Computed values

compound; symmetry; functional; result
C10H7NS; P-1; r2SCAN+rVV10; "unit cell volume 408.1 Å³; number of formula units Z 2"
Ag4 Al1 Ga3 O8; R-3m; WC; "unit cell volume (hexagonal axes) 570.5 Å³; number of formula units Z 3; volume per atom 11.89 Å³"
Zn4SeTe3; R3m; PET-MAD-S 1.6+D3(BJ) (machine-learned potential); "unit cell volume (hexagonal axes) 637.0 Å³; number of formula units Z 3"
As1 Ga1 In2 P2; P3m1; GGA-PBEsol; "unit cell volume 147.0 Å³; number of formula units Z 1"
Hg2Be3S2Te3; Imm2; BEEF-vdW; unit cell volume (20 atoms) 488.1 Å³
Br1 Cl2 Pt1; C2/c; PET-OMat-S+D3(BJ) (machine-learned potential); "unit cell volume 774.4 Å³; number of formula units Z 8"
cerium nitride; Fm-3m; optPBE-vdW; "unit cell volume 130.4 Å³; number of atoms in the cell 8"
ordered In0.5Sc0.5N; P3m1; revPBE; unit cell volume (4 atoms) 61.82 Å³
As4 Rh4 Se1 Te3; R3; SCAN0; "unit cell volume (hexagonal axes) 669.6 Å³; number of formula units Z 3"
Ca1 Cu4 Pd1; Cmmm; r²SCAN; "unit cell volume 183.4 Å³; number of atoms in the cell 12"
Br1 F1 Ge1; C2/m; optB88-vdW; unit cell volume (12 atoms) 285.8 Å³
Cu3 Hg2; C2/m; HSE06; "unit cell volume (10 atoms) 157.1 Å³; volume per atom 15.71 Å³"
Hg1 Rb2 Se1; Fm-3m; WC; "unit cell volume 540.1 Å³; number of atoms in the cell 16"
Ti2Nb6Mo; P-1; r²SCAN; unit cell volume (Z = 1) 157.4 Å³
C1 La12 Ru36 Si23; P-6m2; GGA-PBEsol; "unit cell volume 1165 Å³; number of formula units Z 1"
Fe5 Sc1 Ta4; P4/mmm; MS-B86bl; unit cell volume (10 atoms) 143.2 Å³
O1 Sn1 Zr3; Pm-3m; GGA-PBEsol; "unit cell volume 88.38 Å³; number of atoms in the cell 5"
Al1 C2 Ta3; P6_3/mmc; HSE06; "unit cell volume 157.5 Å³; number of atoms in the cell 12; volume per atom 13.13 Å³"
Mo1 Re1 S8 W2; Pmm2; rev-vdW-DF2; "unit cell volume 214.4 Å³; number of formula units Z 1"
As1 Bi2 S2; P-1; rev-vdW-DF2; "unit cell volume 280.2 Å³; number of formula units Z 2"
As3 Ga1 In2; Immm; r²SCAN; unit cell volume (12 atoms) 260.0 Å³
Ga2Al2NP3; Pm; PET-MAD-S 1.6 (machine-learned potential); "unit cell volume 280.2 Å³; number of atoms in the cell 16; volume per atom 17.51 Å³"
C2 Mo1 Ta2; P4mm; r²SCAN; "unit cell volume 122.3 Å³; number of formula units Z 2; volume per atom 12.23 Å³"
infinite-layer CaCuO2; -; r2SCAN+U; unit cell volume (4 atoms) 46.72 Å³